## tetragonal Zn4Cd3InGa4 (space group I4mm)
vdW-DF3-opt2 results
conventional cell volume: 457.8 Å³
number of atoms in the cell: 24

## orthorhombic Zn4S2SeTe (space group Pmm2)
MACE-MPA-0 (machine-learned potential) results
conventional cell volume (8 atoms): 186.2 Å³
volume per atom: 23.28 Å³